Simulation summary

Calculations on HfMo3O6 (space group P2_1/c, No. 14) with DFT-r2SCAN yield a cell volume V of 968.0 Å³ and a number of atoms in the cell of 80. With SevenNet-l3i5 (machine-learned potential), we obtain for CdZnS2 (space group P-4m2, No. 115) a cell volume V (4 atoms) of 92.17 Å³. Calculations on RbNaLiAsCl6 (space group R3) with SevenNet-l3i5+D3(BJ) (machine-learned potential) yield a conventional cell volume (hexagonal axes) of 847.7 Å³ and a number of atoms in the cell of 30. With DFT-HSE06, we obtain for IrRu (space group P-3m1, No. 164) a unit cell volume of 108.9 Å³ and a number of atoms in the cell of 8. With DFT-HSE06, we obtain for Mg6IrPd2 (space group P-3m1) a unit cell volume of 155.4 Å³ and a number of atoms in the cell of 9. With PET-MAD-S 1.6 (machine-learned potential), we obtain for Y2Al2BN5 (space group R3m, No. 160) a cell volume (hexagonal axes, 30 atoms) of 377.0 Å³. Calculations on Ca2Br3Cl (space group P-3m1) with r2SCAN+rVV10 yield a unit cell volume of 374.6 Å³, a number of formula units Z of 2 and a volume per atom of 31.22 Å³. With r2SCAN+rVV10, we obtain for AcSBr (space group F-43m, No. 216) a unit cell volume of 373.0 Å³, a number of atoms in the cell of 12 and a volume per atom of 31.08 Å³. Calculations on LaPtAu (space group Imm2, No. 44) with r2SCAN+rVV10 yield a cell volume V (12 atoms) of 273.8 Å³. Calculations on Ca4In2O (space group I4_1/amd, No. 141) with SevenNet-0 (machine-learned potential) (remark: doubtful: it relaxed to a cell whose proportions differ from the given one's by over 8%) yield a unit-cell volume of 693.7 Å³, a number of atoms in the cell of 28 and a volume per atom of 24.78 Å³. With HISS, we obtain for InGa3Se4 (space group Pm-3m, No. 221) a volume of the conventional unit cell of 172.2 Å³, a number of atoms in the cell of 8 and a volume per atom of 21.52 Å³. With DFT-PBEsol, we obtain for HfMoZr6O16 (space group I222, No. 23) a unit-cell volume of 670.1 Å³ and a number of atoms in the cell of 48. With RPBE, we obtain for α-tungsten carbide a conventional cell volume of 21.28 Å³ and a number of atoms in the cell of 2. Calculations on HfMoN2 (space group P-6m2, No. 187) with MACE-MPA-0 (machine-learned potential) (remark: doubtful: it relaxed to a cell whose proportions differ from the given one's by over 8%) yield a unit cell volume of 43.50 Å³ and a number of formula units Z of 1. Calculations on Cu4AgAl (space group C2/m, No. 12) with DFT-PBEsol yield a cell volume V (Z = 2) of 152.6 Å³. With DFT-PBEsol, we obtain for YSc2In3N6 (space group Cm, No. 8) a unit cell volume (24 atoms) of 298.3 Å³.